Simulation summary

| formula | space group | method | result |
|---|---|---|---|
| CsInO2 | R-3m | MACE-MPA-0 (machine-learned potential) | volume of the unit cell (hexagonal axes, 12 atoms) 212.8 Å³ |
| LaIr3Ni2 | P6/mmm, no. 191 | DFT (PBEsol) | volume of the unit cell (6 atoms) 95.52 Å³ |
| TiPtIn | P-62m | MACE-MPA-0 (machine-learned potential) | volume of the unit cell (9 atoms) 161.6 Å³; volume per atom 17.95 Å³ |
| NaMn2AsTe | P4mm, no. 99 | hybrid DFT (HSE06) | volume of the unit cell 140.0 Å³; number of formula units Z 1; volume per atom 28.00 Å³ |
| YTaO4 | P2_1, no. 4 | MACE-MPA-0 (machine-learned potential) | volume of the unit cell 147.6 Å³; number of atoms in the cell 12; volume per atom 12.30 Å³ |
| Ba3SrHf2Se8 | Pm, no. 6 | hybrid DFT (HSE06) | volume of the unit cell (14 atoms) 465.2 Å³ |
| Ba3SrPo4 | Pm-3m, no. 221 | PBEsol+D3 | volume of the unit cell 334.1 Å³; number of formula units Z 1; volume per atom 41.77 Å³ |
| Bi3AlO | Pm-3m, no. 221 | vdW-DF3-opt1 | volume of the unit cell 120.3 Å³; number of formula units Z 1; volume per atom 24.06 Å³ |